CuCaSb in P63/mmc by r2SCAN -> Cu–Sb nearest-neighbor distance 2.56 angstrom, Ca–Cu nearest-neighbor distance 3.28 angstrom
Al3Ti2Hf4C3 in C2/c by r2SCAN -> Ti–C nearest-neighbor distance 2.14 angstrom, Hf–C nearest-neighbor distance 2.24 angstrom, NN Al–Al separation 2.90 angstrom
SrIrGa2 in R-3m by r2SCAN -> Ir–Ga nearest-neighbor distance 2.54 angstrom, Sr–Ga nearest-neighbor distance 3.29 angstrom
NiSc2As in Amm2 by r2SCAN -> Ni–As nearest-neighbor distance 2.49 angstrom, Sc–Ni nearest-neighbor distance 2.69 angstrom